According to r²SCAN with spin–orbit coupling, α-Na3PO4 (P-421c) has a VB spin splitting of 0.00 meV and a conduction-band spin splitting of 0.00 meV.

According to r²SCAN with spin–orbit coupling, CdSbO2I (P21/m, monoclinic) has a VB spin splitting of 0.00 meV, a valence-band linear Rashba/Dresselhaus spin-splitting coefficient of 0.00 eV Å, a conduction-band spin splitting of 0.00 meV and a linear spin-splitting coefficient of the conduction band of 0.00 eV Å.